First-principles data

compound, space group, case, method, remark, result
AgMoO2(PO4), "P2_1/c, #14", "Sr incorporated on the Ag sublattice (SrAg), Wyckoff 4e, x = 0.08, y = 0.21, z = 0.13", HSE06 hybrid DFT, further charges may be stable, donor level (0/+) above E_v 2.63 eV; donor level (0/+) below E_c 0.73 eV
NaAgSiF6, "P312, #149", -, r2SCAN shifted to the HSE06 gap, -, index of refraction at 589 nm for light polarized perpendicular to the c-axis 1.42; refractive index along the c axis at 589 nm 1.41
FrNbV2O8, "P-3m1, #164", -, r2SCAN+U, -, calculated minimum direct energy gap 2.76 eV; calculated band gap including spin-orbit coupling 2.73 eV; calculated smallest direct gap including spin–orbit coupling (SOC) 2.73 eV
Fe2Ni3Pd4, "C2/m, #12", -, r2SCAN meta-GGA, -, plasma frequency ω_p 5.43 eV; rms Fermi velocity ⟨v_F²⟩^(1/2) 4.03 ×10⁵ m/s; ρλ 10.1 ×10⁻¹⁶ Ω m²; minimum plasma energy ħω_p 4.67 eV; highest plasma frequency ω_p in any direction 6.15 eV; product of resistivity and electron mean free path along the most favourable axis 7.24 ×10⁻¹⁶ Ω m²
HfSeH2, "R3m, #160", (0001) in-plane biaxial strain of -2.25%, vdW-DF3-opt1, -, minimum optical phonon frequency ω_min at the Γ point (imaginary modes negative) 175.0 cm⁻¹
FeRh3Ga2, "P4/mmm, #123", -, r2SCAN meta-GGA, -, shortest Rh–Ga distance 2.58 Å; shortest Fe–Rh distance 2.60 Å
MgTiN2, "R-3m, #166", -, HSE06 hybrid DFT, -, "smallest vertical energy difference, up to 5 eV, between the electron band and the next band near the conduction band edge in HSE06 2.73 eV"
Cu2AlBSe4, "I-4, #82", -, r2SCAN meta-GGA, -, u_rms of Cu along c at 298 K 0.118 Å; rms displacement of Cu perpendicular to c at 298 K 0.117 Å; u_rms of Al along c at 298 K 0.086 Å; rms displacement of Al perpendicular to c at 298 K 0.090 Å; u_rms of B along c at 298 K 0.086 Å; rms displacement of B perpendicular to c at 298 K 0.088 Å
Zr3Zn2Al, "Cmmm, #65", -, r2SCAN meta-GGA, -, principal component of the electric field gradient at the zinc site -0.77 ×10²¹ V/m²; asymmetry parameter of the electric field gradient at Zn 0.09; Zn NQCC (absolute value) 2.26 MHz; maximum zinc nuclear quadrupole resonance (NQR) frequency 0.676 MHz; principal component of the electric field gradient at the aluminum site 0.97 ×10²¹ V/m²; asymmetry parameter of the electric field gradient at Al 0.40
Li2PdO2, "Immm, #71", "Pd antisite on the Li site (PdLi), under the most favorable growth conditions for the defect", r2SCAN with HSE06 band edges, -, formation energy at the VBM for charge state +1 0.16 eV; formation energy at the VBM for charge state 0 1.54 eV; formation energy at the VBM for charge state -1 3.77 eV
BaIrPd2Ga4, "R-3m, #166", -, r2SCAN meta-GGA, -, avg. Bader vol. (Ba) 29.1 Å3; avg. Bader vol. (Ir) 19.1 Å3; avg. Bader vol. (Pd) 20.7 Å3; avg. Bader vol. (Ga) 16.4 Å3
Ba3Si3ON5Cl, "Cc, #9", -, r2SCAN shifted to the HSE06 gap, -, direct optical absorption onset E_onset at 1 μm⁻¹ 3.90 eV; calculated absorption onset relative to the band gap 1.12 eV; direct optical absorption onset E_onset at 10 μm⁻¹ 5.02 eV; direct absorption coefficient at 589 nm 0.00 per μm; theoretical maximum power conversion efficiency of a 0.5 μm thick solar cell from direct absorption 0.9 %
MnPd12In3, "P4/mmm, #123", -, r2SCAN meta-GGA, -, net magnetic moment μ 0.00 μ_B/atom
Tl2SrGeO4, Pmn21, -, r2SCAN+rVV10, -, convex hull distance ΔE_hull 67 meV/atom; cohesive energy 4.56 eV/atom; calculated density 6.62 g/cc; formation enthalpy with spin-orbit coupling -1.766 eV/atom
NiSc2N2, "I4/mmm, #139", -, r2SCAN meta-GGA, -, wavelength of the reflectance dip 420 nm; reflectance at the dip 21 %
Cs3Ce2ZrS6, "C2/m, #12", -, r2SCAN+rVV10, -, avg. Bader vol. (Cs) 35.4 Å3; avg. Bader vol. (Ce) 20.9 Å3; avg. Bader vol. (Zr) 13.7 Å3; avg. Bader vol. (S) 31.3 Å3
C22H24N2O8, "P-1, #2", -, r2SCAN+rVV10, -, bulk/shear modulus ratio 2.38; longitudinal elastic wave velocity (v_l) 4.06 km/s; transverse elastic wave velocity v_t 2.11 km/s; average sound velocity 2.36 km/s; Debye temperature θ_D 339 K; theoretical minimum κ_L 1.1 W/(m·K)
kermesite (Sb2OS2), P-1, "Te on Sb's site, site 2i at 0.04 0.67 0.13", r2SCAN+rVV10 with HSE06 band edges, further charges may be stable, donor level (0/+) above E_v 1.83 eV
D022 Pd3In, -, -, r2SCAN meta-GGA, -, vibrational Helmholtz free energy at 50 K 23 meV/atom; vibrational Helmholtz free energy at 100 K 18 meV/atom; vibrational Helmholtz free energy at 200 K -5 meV/atom; vibrational Helmholtz free energy at 298 K -40 meV/atom; vibrational Helmholtz free energy at 600 K -192 meV/atom; vibrational Helmholtz free energy at 1000 K -452 meV/atom
VPt3/AlN(000-1) Schottky junction, -, -, r2SCAN meta-GGA, -, interfacial energy γ 1.89 J m-2
Sr4Pd4O11, Pm, -, r2SCAN meta-GGA, -, single-crystal elastic constant C46 -3.4 GPa
trigonal tellurium, -, "interstitial H atom (H_{i}), under the most favorable growth conditions for the defect", r2SCAN+rVV10 with HSE06 band edges, further charges may be stable, formation energy at the VBM for charge state +1 1.33 eV; formation energy at the VBM for charge state 0 1.80 eV; formation energy at the VBM for charge state -1 2.27 eV
CuMn2Al3, "P4/mmm, #123", -, DFT (PBEsol), -, net magnetic moment μ 0.70 μ_B/atom
MgHgCd2Se4, "I-42m, #121", "Ho incorporated on the Hg sublattice (HoHg), under the most favorable growth conditions for the defect", r2SCAN+rVV10 with HSE06 band edges, -, energy of defect formation with the Fermi level at the gap centre 0.71 eV